First-principles data

* rhombohedral TiVC2 in R-3m, No. 166: r²SCAN bulk modulus 293 GPa
* cubic CaLaAuZn in F-43m, No. 216: r²SCAN bulk modulus 56 GPa
* trigonal RaCd2Bi2 in P-3m1, No. 164: PBEsol bulk modulus 35 GPa
* rhombohedral YCuSc4S8 in R3m, No. 160: r²SCAN bulk modulus 75 GPa
* orthorhombic CoPd5Te4 in I222, No. 23: r²SCAN bulk modulus 102 GPa
* triclinic C10H16Li4N2O10 in P-1, No. 2: r2SCAN+rVV10 bulk modulus 20 GPa
* orthorhombic YSbSe3 in Pnma, No. 62: r2SCAN+D4 bulk modulus 38 GPa
* rhombohedral Pt3Sn2Pb in R32, No. 155: MACE-MPA-0 (machine-learned potential) bulk modulus 109 GPa
* orthorhombic Nb3Mo2Fe in Cmmm, No. 65: r²SCAN bulk modulus 199 GPa
* triclinic C10H8N2O6V2Zn in P-1, No. 2: r2SCAN+rVV10 bulk modulus 24 GPa
* orthorhombic ScNiC2 in Amm2, No. 38: PBEsol bulk modulus 187 GPa
* monoclinic Ag2HgSiTeSe3 in Cm, No. 8: r2SCAN+rVV10 bulk modulus 39 GPa
* hexagonal Hf3Pd2AuAl3 in P-62m, No. 189: r²SCAN bulk modulus 152 GPa
* Hf2PbC in P63/mmc: r²SCAN bulk modulus 134 GPa
* monoclinic LaY2Co4Ga2 in C2/m, No. 12: r²SCAN bulk modulus 85 GPa
* Sr3AuSn3 in C2/m: r²SCAN bulk modulus 41 GPa
* trigonal ordered SnS0.25Se1.75 in P3m1, No. 156: rVV10 bulk modulus 35 GPa
* triclinic Mn2IrS6 in P-1, No. 2: r2SCAN+rVV10 bulk modulus 42 GPa
* rhombohedral HfTaC2 in R-3m, No. 166: r²SCAN bulk modulus 294 GPa
* HgCdSe2 in P-4m2: r2SCAN+rVV10 bulk modulus 54 GPa
* orthorhombic Co5B16 in Pmma, No. 51: r²SCAN bulk modulus 275 GPa
* Ag3HfS4 in P-43m: r2SCAN+rVV10 bulk modulus 27 GPa
* tetragonal ordered KNaS0.5Te0.5 in P4mm, No. 99: PET-OMat-S (machine-learned potential) bulk modulus 19 GPa
* trigonal TeSe2 in P-3m1, No. 164: r2SCAN+rVV10 bulk modulus 31 GPa